Calculated properties

## CsRbBiF<sub>6</sub> in P-31c
r2SCAN shifted to the HSE06 gap results
direct absorption coefficient at 589 nm: 0.00 per μm